Q: What does r²SCAN give for CrMnGaN (space group P-3m1)?
A: The 3d orbital population per Cr atom (occupied states) is 4.8, the centroid of the occupied Cr 3d PDOS (E_F = 0) is -2.75 eV, the 3d orbital population per Mn atom (occupied states) is 5.5, the centroid of the occupied Mn 3d PDOS (E_F = 0) is -3.28 eV, the 4s orbital population per Ga atom (occupied states) is 1.1 and the centroid of the occupied Ga 4s PDOS (E_F = 0) is -7.07 eV.